hexagonal Pt3AgB (space group P-6m2) / r2SCAN / mean Bader charge (Pt): -0.30 e / mean Bader charge (Ag): 0.38 e / mean Bader charge (B): 0.54 e
CsH4F5 (space group I41/a) / r2SCAN / mean Bader charge (Cs): 0.96 e / mean Bader charge (H): 0.75 e / mean Bader charge (F): -0.79 e